Task: estimate the r²SCAN+rVV10 result for Ba2Se3 (barium selenide) (I41md).
Answer: excess energy of the non-polar reference phase over the polar crystal 86.1 meV atom⁻¹